Computed values

With DD-RSH-CAM, we obtain for substitutional N on the O site (N_O) in Mg2CdZnO4 [I-42m] a transition level above valence band (+1/0) of 1.80 eV, a transition level below conduction band (+1/0) of 2.76 eV, a transition level above valence band (0/-1) of 3.46 eV and a transition level below conduction band (0/-1) of 1.10 eV.

Calculations on C15H19AuClN3O [P-1] with r2SCAN+rVV10 yield a theoretical least direct gap with spin-orbit coupling of 3.87 eV.

Calculations on Ba2Pd6GaAl [R-3m] with r2SCAN yield a volume of 21.9 Å³/atom.

Calculations on Pd8Zn2Bi [C2/m] with r2SCAN yield a states at the Fermi level of 0.34 per eV per atom.

Calculations on Ho2Zn(SO4)2(TeO3)2 [P-1] with r2SCAN yield a strongest infrared line of 1165 cm-1, a strongest infrared line's intensity of 2310 km/mol, a total infrared intensity of 14240 km/mol and a highest polar longitudinal frequency of 1229 cm-1.

With r2SCAN, we obtain for SnGe4C [I-4m2] a lattice constant a of 3.846 Å, a lattice constant c of 16.73 Å, a density of 5.652 g/cm³, a mean distance to the nearest neighbour of 2.324 Å, a shortest distance from C to its first shell of neighbours of 2.188 Å and a longest distance from C to its first shell of neighbours of 2.188 Å.

Calculations on BaMg3SiN4 [I4_1/a] with r2SCAN yield a volume of 13.0 Å³/atom.

Calculations on MnTiGeO6 [P4_2nm] with r2SCAN+U yield an electrons per atom (filled shells, Mn 3d) of 4.7, a band centre from the valence band top (filled shells, Mn 3d) of -4.44 eV, an electrons per atom (filled shells, Ti 3d) of 1.8, a band centre from the valence band top (filled shells, Ti 3d) of -3.84 eV, an electrons per atom (filled shells, Ge 4s) of 0.6 and a band centre from the valence band top (filled shells, Ge 4s) of -8.21 eV.

Calculations on alpha-Na2B4O7 [P-1] with r2SCAN yield a formation energy of -2.53 eV/atom. In experiments on it, the formation enthalpy is -786.4 kcal/mol (β, triclinic).

Calculations on MoS3 [P2_1/m] with rev-vdW-DF2 yield a barrier to sliding of 1.89 meV/Å² and a barrier to sliding, at the harder gap if there are two of 1.89 meV/Å².

Calculations on Rb2CdCl2F2 [I4/mmm] with r2SCAN+rVV10 yield an energy above hull of 0.0 meV/atom, a cohesive energy of 3.48 eV/atom and a density of 4.03 g/cm³.

With PBEsol, we obtain for Pd3Si4 [R-3m] (+2.4% biaxial strain in the (0001) plane, other dimensions held) a density of states within about 0.2 eV of the Fermi level of 0.337 states/eV per atom, an energy relative to the unstrained cell of 17.46 meV/atom and a mean in-plane stress, positive in tension of 7.109 GPa.

Calculations on a GdInO3(10-10) [P6_3cm]/TbNiSb(100) [F-43m] stack with r2SCAN+rVV10 with HSE06 band edges (remark: 4f levels left out) yield a valence offset (film less substrate) of -3.14 eV and a conduction offset (film less substrate) of -0.0461 eV.

Calculations on Sr2Cu2Au [C2/m] with r2SCAN yield an electrons per atom (filled shells, Cu 3d) of 9.9, a band centre from the Fermi level (filled shells, Cu 3d) of -2.77 eV, an electrons per atom (filled shells, Au 5d) of 9.8 and a band centre from the Fermi level (filled shells, Au 5d) of -4.99 eV.

With r2SCAN+U, we obtain for BiVSbO6 [C2/c] a site moments (V) of 0.81 μB.

With r2SCAN, we obtain for YNiSn3 [Pbcm] a volume of 22.6 Å³/atom.

Calculations on rosiaite-type CaSb2O6 (evaluated at temperature T = 300 K) with r2SCAN yield a frequency below which heat is carried in 100 nm grains (50%) of 106 cm-1 and a frequency below which heat is carried in 100 nm grains (90%) of 289 cm-1.

With r2SCAN+rVV10, we obtain for CuAlGeTe4 [I-4] a bulk modulus of 39 GPa.

Calculations on thiourea phase V (CH4N2S) with vdW-DF yield a theoretical smallest direct gap of 3.461 eV.

With r2SCAN, we obtain for V3Ni9Cu2 [Cmmm] a volume of 11.0 Å³/atom.

Calculations on SrGa4Te7 [Pmn2_1] with r2SCAN+rVV10 yield a mean Bader charge (Sr) of 1.55 e, a mean Bader charge (Ga) of 0.68 e and a mean Bader charge (Te) of -0.61 e.

Calculations on Y2Ru2Zn [C2/c] with r2SCAN yield a nearest neighbours (Ru–Ru) of 2.46 Å, a nearest neighbours (Ru–Zn) of 2.60 Å and a nearest neighbours (Y–Ru) of 2.92 Å.

Calculations on Pt3Si(10-1) [C2/m] on a Mg2Si(110) [Fm-3m] substrate with r2SCAN+rVV10 (remark: this method failed a lab check: work of separation) yield a work of separation of 2.69 J/m².

With vdW-DF2, we obtain for Nb7Ru [Im-3m] (uniaxial [001] strain of +4.5%) a theoretical band gap of 0.00 eV.